Calculated properties

PET-OMat-S (machine-learned potential) predicts that intermetallic Y2IrPd3 (R-3m, No. 166) has a unit cell volume (hexagonal axes) of 336.2 Å³, a number of formula units Z of 3 and a volume per atom of 18.68 Å³.

r²SCAN+rVV10 predicts that cobalt selenide (Co5Se8) (F-43m, No. 216) has a unit cell volume of 927.4 Å³ and a number of atoms in the cell of 52.

r²SCAN+rVV10 predicts that Se3TeW2 (P3m1, No. 156) has a unit cell volume of 131.5 Å³ and a number of formula units Z of 1.

HSE predicts that chalcopyrite Ga0.5Al0.5N has a unit cell volume of 173.7 Å³ and a number of atoms in the cell of 16.